Simulation summary

At the r²SCAN level, Sr3Si5 in P-62m, hexagonal shows a colour CIELAB (L*) of 70, a colour CIELAB (a*) of -1, a colour CIELAB (b*) of -6 and a colour CIELAB (C*) of 6. According to r²SCAN, Ca7Pd2Ag2 in Imm2, orthorhombic has a colour CIELAB (L*) of 84, a colour CIELAB (a*) of 1, a colour CIELAB (b*) of 12 and a colour CIELAB (C*) of 12. According to r²SCAN, DyCo2B2 in I4/mmm, tetragonal has a colour CIELAB (L*) of 75, a colour CIELAB (a*) of 1, a colour CIELAB (b*) of 9 and a colour CIELAB (C*) of 9. At the r²SCAN level, La2Ni3Si in Fmmm, orthorhombic shows a colour CIELAB (L*) of 81, a colour CIELAB (a*) of 2, a colour CIELAB (b*) of 5 and a colour CIELAB (C*) of 6. According to r²SCAN, Zn4Ga in C2/m, monoclinic has a colour CIELAB (L*) of 90, a colour CIELAB (a*) of 1, a colour CIELAB (b*) of -1 and a colour CIELAB (C*) of 1. According to r²SCAN, CrFe12Ge3 in Pm-3m has a colour CIELAB (L*) of 84, a colour CIELAB (a*) of -1, a colour CIELAB (b*) of 10 and a colour CIELAB (C*) of 10. At the r²SCAN level, Cr2CoB2 in Immm, orthorhombic shows a colour CIELAB (L*) of 82, a colour CIELAB (a*) of -1, a colour CIELAB (b*) of 7 and a colour CIELAB (C*) of 7. At the r²SCAN level, Y3Pd2Ge4 in C2/m, monoclinic shows a colour CIELAB (L*) of 74, a colour CIELAB (a*) of 1, a colour CIELAB (b*) of 0.00 and a colour CIELAB (C*) of 1. According to r²SCAN, Y2B4C in Immm, orthorhombic has a colour CIELAB (L*) of 68, a colour CIELAB (a*) of 7, a colour CIELAB (b*) of 1 and a colour CIELAB (C*) of 7. At the r²SCAN level, Sr2Ni2In in Immm, orthorhombic shows a colour CIELAB (L*) of 79, a colour CIELAB (a*) of 2, a colour CIELAB (b*) of -1 and a colour CIELAB (C*) of 2. According to r²SCAN, YNiPt in Imma, orthorhombic has a colour CIELAB (L*) of 83, a colour CIELAB (a*) of -3, a colour CIELAB (b*) of 5 and a colour CIELAB (C*) of 6. At the r²SCAN level, BaMgAg in P-62m, hexagonal shows a colour CIELAB (L*) of 84, a colour CIELAB (a*) of 0.00, a colour CIELAB (b*) of 11 and a colour CIELAB (C*) of 11. At the r²SCAN level, Y4Ru3Pt in P4/mmm shows a colour CIELAB (L*) of 73, a colour CIELAB (a*) of 3, a colour CIELAB (b*) of 8 and a colour CIELAB (C*) of 8. According to r²SCAN, TaRh2Ir in P4/mmm has a colour CIELAB (L*) of 82, a colour CIELAB (a*) of -3, a colour CIELAB (b*) of 1 and a colour CIELAB (C*) of 4. At the r²SCAN level, AuZnGa4 in P222, orthorhombic shows a colour CIELAB (L*) of 92, a colour CIELAB (a*) of 0.00, a colour CIELAB (b*) of 0.00 and a colour CIELAB (C*) of 0.00. At the r²SCAN level, Zr5Ti4Ir4 in I4/m, tetragonal shows a colour CIELAB (L*) of 77, a colour CIELAB (a*) of 0.00, a colour CIELAB (b*) of 6 and a colour CIELAB (C*) of 6.